Simulation summary

1. PtTi2Ge2 (#12): r2SCAN meta-GGA N(E_F) 0.54 per eV per atom
2. Ag2CuSc8 (#12): r2SCAN meta-GGA N(E_F) 0.73 per eV per atom
3. ordered Hf3In0.75Al0.25 (#123): r2SCAN meta-GGA N(E_F) 0.74 per eV per atom
4. Sn2RhMg3 (#71): r2SCAN meta-GGA N(E_F) 0.38 per eV per atom
5. HgHo (#221): r2SCAN meta-GGA N(E_F) 0.65 per eV per atom
6. GaIr2Ba3 (#14): r2SCAN meta-GGA N(E_F) 0.50 per eV per atom
7. Sn7Fe5 (#107): r2SCAN meta-GGA N(E_F) 0.51 per eV per atom
8. PtNi4V (#11): r2SCAN meta-GGA N(E_F) 0.92 per eV per atom
9. Sc5Au4Zn (P4/mmm): r2SCAN meta-GGA N(E_F) 0.60 per eV per atom
10. Ta2RhCu (P4mm): r2SCAN meta-GGA N(E_F) 0.60 per eV per atom
11. Pd3MnZr4 (#123): r2SCAN meta-GGA N(E_F) 0.82 per eV per atom
12. Mo6CaSe8 (#148): r2SCAN meta-GGA N(E_F) 0.55 per eV per atom
13. Al4MnCr (#123): r2SCAN meta-GGA N(E_F) 0.31 per eV per atom
14. Ni2FeV (#123): r2SCAN meta-GGA N(E_F) 0.73 per eV per atom
15. Ni3CoY2 (#166): r2SCAN meta-GGA N(E_F) 0.53 per eV per atom
16. CoPt4Cu5 (P-1): r2SCAN meta-GGA N(E_F) 0.53 per eV per atom
17. Mg2Rh12P7 (P-6): r2SCAN meta-GGA N(E_F) 0.39 per eV per atom
18. AlPd3Sr2Si4 (#115): r2SCAN meta-GGA N(E_F) 0.34 per eV per atom
19. NiRh4Ga3 (R-3m): r2SCAN meta-GGA N(E_F) 0.50 per eV per atom
20. AlPd12Y3 (#123): r2SCAN meta-GGA N(E_F) 0.54 per eV per atom
21. Ni3Ag3TeO8 (#12): r2SCAN+U N(E_F) 0.22 per eV per atom
22. In4BaGe2 (#136): r2SCAN meta-GGA N(E_F) 0.37 per eV per atom
23. In3Mg6Ca2 (#189): r2SCAN meta-GGA N(E_F) 0.51 per eV per atom
24. RuTaO4 (I41md): r2SCAN meta-GGA N(E_F) 0.083 per eV per atom
25. GaZn2Cu8 (#12): r2SCAN meta-GGA N(E_F) 0.27 per eV per atom
26. Au4Sb (#87): r2SCAN meta-GGA N(E_F) 0.26 per eV per atom
27. ScBC (P63/mmc): r2SCAN meta-GGA N(E_F) 0.12 per eV per atom
28. SrCu2Sn2 (C2/m): r2SCAN meta-GGA N(E_F) 0.37 per eV per atom
29. In5Mg2 (#127): r2SCAN meta-GGA N(E_F) 0.41 per eV per atom
30. AgSrSi (#119): r2SCAN meta-GGA N(E_F) 0.74 per eV per atom
31. Zn2Pt3Sc (#123): r2SCAN meta-GGA N(E_F) 0.30 per eV per atom
32. Nb3Ho2Ge4 (#62): r2SCAN meta-GGA N(E_F) 0.33 per eV per atom